{"compound": "Zr2Rh3Al", "space_group": "P63/mmc, no. 194", "method": "DFT (r2SCAN)", "formation energy [eV/atom]": -0.90}
{"compound": "MgS", "space_group": "F-43m, no. 216", "method": "vdW-DF3-opt2", "formation energy [eV/atom]": -1.58, "experimental value": "MgS (Fm-3m): formation enthalpy -351.6 kJ/mol (298 K)"}